Calculated properties

Zr5AuSb3 (P6_3/mcm)
functional: r2SCAN
absorption cross section per unit volume of a small sphere in water from 400 to 700 nm: 16 μm²/μm³
absorption cross section per unit volume of a small sphere in water from 700 to 1350 nm: 5.3 μm²/μm³

Tl2BiSbS4 (Imma)
functional: r2SCAN+rVV10
absorption cross section per unit volume of a small sphere in water from 400 to 700 nm: 5.9 μm²/μm³
absorption cross section per unit volume of a small sphere in water from 700 to 1350 nm: 1.6 μm²/μm³

TaTeS (P2_1/m)
functional: r2SCAN+rVV10
absorption cross section per unit volume of a small sphere in water from 400 to 700 nm: 14 μm²/μm³
absorption cross section per unit volume of a small sphere in water from 700 to 1350 nm: 6.9 μm²/μm³

LaNiRhGa2 (P4/nmm)
functional: r2SCAN
absorption cross section per unit volume of a small sphere in water from 400 to 700 nm: 18 μm²/μm³
absorption cross section per unit volume of a small sphere in water from 700 to 1350 nm: 5.2 μm²/μm³